First-principles data

Formula & Symmetry & Functional & ΔEf [eV atom⁻¹] \\
\hline
YCo3Si7 & R-3c & r²SCAN & -0.5 \\
ζ-Ta4C3 & R-3m & r²SCAN & -0.7 \\